Q: What does r2SCAN+U give for Ba2TaWO6 (Fm-3m) (at 600 K)?
A: The upper cut-off frequency enclosing 50% of the integrated spectral thermal conductivity κ(ω) is 84 cm-1 and the upper cut-off frequency enclosing 90% of the integrated spectral thermal conductivity κ(ω) is 286 cm-1.

Task: estimate the r2SCAN meta-GGA result for ZnGaON (No. 26) (at 300 K).
Answer: upper cut-off frequency enclosing 50% of the integrated spectral thermal conductivity κ(ω) 67 cm-1 and upper cut-off frequency enclosing 90% of the integrated spectral thermal conductivity κ(ω) 171 cm-1

Task: estimate the r2SCAN meta-GGA result for Ba3YIrO6 (No. 167) (at 300 K).
Answer: upper cut-off frequency enclosing 50% of the integrated spectral thermal conductivity κ(ω) 61 cm-1 and upper cut-off frequency enclosing 90% of the integrated spectral thermal conductivity κ(ω) 158 cm-1